Calculations on Cu2CrSiSe4 (I-42m) with DFT-PBEsol yield a net spin moment of 0.50 Bohr magnetons per atom.
With r2SCAN+rVV10, we obtain for tetragonal La2Pd2Te (P4/mbm, tetragonal) a Pd quadrupolar coupling constant C_Q (absolute value) of 142 MHz, a maximum palladium nuclear quadrupole resonance (NQR) frequency of 41.3 MHz, an EFG tensor eigenvalue V_zz for Te of -26.3 ×10²¹ V/m² and an asymmetry parameter η of the Te EFG tensor of 0.00.
Calculations on β1-Cu3Al with DFT (LDA) yield a DOS near E_F (about ±0.4 eV) of 0.266 states/eV per atom.
Calculations on P21/c XeF3(010) on F-43m NbFeSb(110) with r2SCAN+rVV10 with HSE06 band edges yield a valence-band edge of XeF3 above that of NbFeSb of -1.32 eV and a conduction-band edge of XeF3 above that of NbFeSb of 1.65 eV.
Calculations on monoclinic CaV2O4 (P21/m, monoclinic) with r2SCAN+U and HSE06 yield a highest polar LO phonon frequency of 699 cm⁻¹.
Calculations on monoclinic AcIrH4 (C2/c, monoclinic) with DFT-r2SCAN yield an Ir–H nearest-neighbor distance of 1.66 Å and an Ac–H nearest-neighbor distance of 2.65 Å.
Calculations on Mg on Al's site in kyanite (Al2SiO5) (P-1) (site 2i at 0.45 0.7 0.7, in the growth that favours it most) with r2SCAN with HSE06 band edges (remark: further charges may be stable) yield a formation energy at the VBM for charge state +1 of 2.82 eV, a formation energy at the VBM for charge state 0 of 1.84 eV and a formation energy at the VBM for charge state -1 of 3.34 eV.
With r2SCAN+rVV10 with HSE06 band edges, we obtain for orthorhombic BaSi2O5(100) on a hexagonal LiO(10-10) substrate a valence-band edge of BaSi2O5 above that of LiO of -1.09 eV and a conduction-band edge of BaSi2O5 above that of LiO of 1.23 eV.